- monoclinic C13H7Cl2FO2 (#4): r2SCAN+rVV10 mh* (∥ b) 8.4 m₀
- K3Ag3Bi2 (R-3m): r2SCAN+rVV10 hole eff. mass (ab plane) 1.2 m₀, hole effective mass along c 0.49 m₀
- orthorhombic C6H5AgN2S (#19): r2SCAN+rVV10 a-axis hole mass mh,a 0.89 m₀, mh* (∥ b) 1.4 m₀
- orthorhombic Ba2MnTaO6 (#62): r2SCAN+U hole effective mass along c 1.1 m₀, a-axis hole mass mh,a 1.1 m₀, mh* (∥ b) 1.6 m₀
- Na3Sc2TiTe6 (C2/m): r2SCAN+rVV10 mh* (∥ b) 2.3 m₀, mh* normal to the bc plane 3.6 m₀, hole effective mass along c 9.1 m₀
- monoclinic C14H8Br2 (#4): r2SCAN+rVV10 a-axis hole mass mh,a 2.0 m₀, mh* (∥ b) 20 m₀
- tetragonal Cs2HgPdCl6 (#139): r2SCAN+rVV10 hole eff. mass (ab plane) 1.9 m₀, hole effective mass along c 0.57 m₀
- tetragonal Cs2NpI5Br (#107): r2SCAN+rVV10 hole eff. mass (ab plane) 4.5 m₀, hole effective mass along c 6.2 m₀
- monoclinic Sr3Cr2TiO9 (#5): r2SCAN+U mh* (∥ b) 1.8 m₀, hole eff. mass (11° from [10−1]) 8.0 m₀, hole eff. mass (8° from [101]) 41 m₀
- orthorhombic RbLiMg(BH4)4 (#41): r²SCAN a-axis hole mass mh,a 4.2 m₀, mh* (∥ b) 6.2 m₀, hole effective mass along c 9.3 m₀
- monoclinic lanthanum oxysulphate (La2O2(SO4)) (#15): r²SCAN mh* (∥ b) 1.8 m₀, hole effective mass along c 2.8 m₀, mh* normal to the bc plane 40 m₀
- Li3TbY2S6 (C2/m): r²SCAN hole effective mass perpendicular to the ab plane 0.45 m₀, a-axis hole mass mh,a 2.3 m₀, mh* (∥ b) 2.3 m₀
- GeNb2O6 (R3m): r²SCAN hole eff. mass (ab plane) 10 m₀, hole effective mass along c 4.8 m₀
- monoclinic CdGaTaO5 (#15): r²SCAN hole effective mass at 13 degrees from the direction perpendicular to the bc plane 1.9 m₀, hole effective mass at 13 degrees from the crystallographic c direction 2.3 m₀, mh* (∥ b) 10 m₀
- columbite-type manganese(II) tantalate: r2SCAN+U hole effective mass along c 3.7 m₀, a-axis hole mass mh,a 4.9 m₀
- monoclinic BaPdCl6 (#15): r2SCAN+rVV10 a-axis hole mass mh,a 2.6 m₀, mh* (∥ b) 2.8 m₀
- tetragonal Na2ReF6 (#136): r²SCAN hole eff. mass (ab plane) 12 m₀
- SeS2 (C2): r2SCAN+rVV10 valence-band hole effective mass at an angle of 16° to the reciprocal axis c* 0.43 m₀, mh* (∥ b) 0.61 m₀, valence-band hole effective mass at an angle of 16° to a 1.5 m₀
- orthorhombic Na3Eu2(BO3)3 (#38): r²SCAN hole effective mass along c 8.3 m₀, a-axis hole mass mh,a 9.3 m₀
- orthorhombic potassium tetrathiomolybdate(VI) (K2MoS4) (#62): r2SCAN+rVV10 mh* (∥ b) 0.70 m₀, hole effective mass along c 3.0 m₀, a-axis hole mass mh,a 3.2 m₀
- rhombohedral ScAsO3 (#160): r²SCAN hole eff. mass (ab plane) 1.8 m₀, hole effective mass along c 6.0 m₀
- KPbPdF6 (Imma): r²SCAN mh* (∥ b) 0.90 m₀, hole effective mass along c 5.9 m₀, a-axis hole mass mh,a 11 m₀
- orthorhombic CsGdNiO3 (#63): r2SCAN+U hole effective mass along c 3.3 m₀, a-axis hole mass mh,a 5.1 m₀, mh* (∥ b) 30 m₀
- monoclinic TlFeS2 (#12): r²SCAN mh* (∥ b) 1.2 m₀, a-axis hole mass mh,a 1.6 m₀, hole effective mass perpendicular to the ab plane 8.0 m₀
- orthorhombic TbCu(SO4)(OH)3 (#62): r²SCAN mh* (∥ b) 1.9 m₀, hole effective mass along c 2.9 m₀
- orthorhombic K2AgBi (#63): r2SCAN+rVV10 hole effective mass along c 1.7 m₀, a-axis hole mass mh,a 1.9 m₀, mh* (∥ b) 2.0 m₀
- tetragonal K2MnBr2F2 (#139): r2SCAN+U hole eff. mass (ab plane) 5.8 m₀, hole effective mass along c 1.4 m₀
- tetragonal AgAlGeSe4 (#82): r2SCAN+rVV10 hole eff. mass (ab plane) 1.3 m₀, hole effective mass along c 2.4 m₀
- C4H4BrN2NaO3 (C2/c): r2SCAN+rVV10 hole eff. mass (2° from [101]) 7.2 m₀, mh* (∥ b) 21 m₀
- monoclinic Rb3TcCl7 (#8): r2SCAN+rVV10 mh* (∥ b) 11 m₀, valence-band hole effective mass at an angle of 6° to a 23 m₀
- LiPbRhF6 (P-31c): r²SCAN hole eff. mass (ab plane) 4.4 m₀, hole effective mass along c 1.8 m₀
- Th(C2O4)2·4H2O (C2/c): r2SCAN+rVV10 hole effective mass along [101] 2.7 m₀